Calculated properties

Q: What does r²SCAN give for orthorhombic Sc₃C₂F in Immm, orthorhombic?
A: The V/N is 12.8 Å³ per atom.

Task: estimate the PBEsol result for tetragonal NbPb₂O₄ in I4/mmm, tetragonal (remark: doubtful: two programs disagree under PBEsol).
Answer: V/N 14.9 Å³ per atom

Task: estimate the AM05 result for trigonal IrLi₂AgH₆ in P3̄m1, trigonal ((0001) plane strained biaxially by -1%).
Answer: V/N 10.3 Å³ per atom

Task: estimate the PBEsol result for Li3VSe4 in P-43m.
Answer: V/N 28.5 Å³ per atom